When SbTeI (C2/m) (on the r2SCAN+rVV10 structure) is calculated with hybrid DFT (HSE06), the calculated bandgap energy is 1.19 eV. Measurements on SbTeI (phase not stated) find an optical gap of 1.28 eV (in the basal plane, light polarised E perpendicular to c).

When Al2Co3Fe (P4/mmm, tetragonal) is calculated with DFT (r2SCAN), the ΔH_f is -0.42 eV per atom.